{"formula": "tetragonal BaIn4Ge2", "sg": "No. 136", "xc": "r²SCAN", "unscreened plasma frequency [eV]": 4.04, "rms band velocity at the Fermi level [×10⁵ m/s]": 6.21, "ρ·λ [×10⁻¹⁶ Ω m²]": 20.3, "minimum plasma frequency [eV]": 3.57, "largest intraband plasma frequency [eV]": 4.85, "ρλ product along the best axis [×10⁻¹⁶ Ω m²]": 14.6}
{"formula": "hexagonal Ca6RuTe2", "sg": "No. 189", "xc": "r2SCAN+rVV10", "hull distance [meV per atom]": 118, "cohesive energy per atom [eV per atom]": 3.52, "calculated density [g/cm^3]": 3.74, "ΔEf with SOC [eV per atom]": -0.734}